{"compound": "low-temperature NaO6Si2Ti pyroxene", "method": "r²SCAN+U", "energy of formation [eV per atom]": -3.05}
{"compound": "LaLi2NaSb2", "space_group": "P-3m1, #164", "method": "r²SCAN", "hole mass (harmonic mean over directions) [m_e]": 0.332}
{"compound": "AcEuS2", "space_group": "P4/mmm, #123", "method": "r²SCAN+rVV10", "mean Bader charge (Eu) [e]": 1.40, "mean Bader charge (Ac) [e]": 1.78, "mean Bader charge (S) [e]": -1.59}
{"compound": "Cd3(BO3)(PO4)", "space_group": "Pna21", "method": "r²SCAN", "energy above hull [meV/atom]": 0.0, "cohesive energy [eV/atom]": 4.72, "density [g/cm³]": 5.45}
{"compound": "Th3P4-type La3Te4", "system": "[110] axis strained by +2%, remaining dimensions unchanged", "method": "r²SCAN", "theoretical band gap [eV]": 0.00}
{"compound": "Ag2Br6W", "space_group": "R-3, #148", "method": "LDA", "remark": "doubtful: it includes the strain energy of another functional's geometry", "energy of formation [eV per atom]": -0.58}
{"compound": "RhS6Sc3", "space_group": "R-3, #148", "method": "GGA-PBEsol", "remark": "doubtful", "static permittivity": 24.3}
{"compound": "B4BaIr4", "space_group": "P42/n, #86", "method": "r²SCAN", "permittivity at 633 nm (ε1)": 9.6, "permittivity at 633 nm (ε2)": 16}
{"compound": "antiperovskite Fe3SnC", "space_group": "Pm-3m", "system": "(111) surface, ending in half a plane of C over Fe3Sn", "method": "r²SCAN", "surface energy [J/m²]": 1.61}
{"compound": "MgCu4P3", "space_group": "P4/mmm", "method": "r²SCAN", "states at the Fermi level per eV per atom of its element (Cu 3d)": 0.11, "states at the Fermi level per eV per atom of its element (P 3p)": 0.30}
{"compound": "AlPd2Sn", "space_group": "P21/c, #14", "method": "GGA-PBEsol", "volume [Å³ per atom]": 17.1}
{"compound": "Cu2Pd3Y", "space_group": "P6/mmm, #191", "method": "r²SCAN", "unscreened plasma energy of free electrons [eV]": 4.53, "least unscreened plasma energy over polarisations [eV]": 3.99, "lowest plasmon [eV]": 8.08, "plasmonic quality −ε1/ε2 at 633 nm": 0.22, "sunlight absorbed by an opaque piece [%]": 37, "daylight through a 10 nm film [%]": 21}